Calculated properties

crystal; space group; theory; result
AlCu₂Ni₃; P3̄m1, #164; r2SCAN meta-GGA; nickel site moment 0.22 μ_B
NpCl4; I41/amd; r²SCAN+U; "neptunium site moment 2.89 μ_B; chlorine site moment -0.03 μ_B"
Pt₉PdNi₂; P4/mmm, #123; r2SCAN meta-GGA; "nickel site moment 1.19 μ_B; palladium site moment 0.12 μ_B"
CoMgBaF₆; C2/c, #15; r²SCAN+U; cobalt site moment 2.64 μ_B
NpCa₂S₄; Pbam, #55; r2SCAN meta-GGA; neptunium site moment 2.91 μ_B
K2MnCr2Te6; C2/m; r²SCAN+rVV10; "manganese site moment 3.68 μ_B; chromium site moment 3.16 μ_B"
MoCo₂Si; P4/mmm, #123; r2SCAN meta-GGA; "cobalt site moment 0.64 μ_B; molybdenum site moment 0.07 μ_B; silicon site moment -0.03 μ_B"
PuCuBr₅; C2/c, #15; r²SCAN+U+rVV10; "copper site moment -0.09 μ_B; plutonium site moment 4.16 μ_B"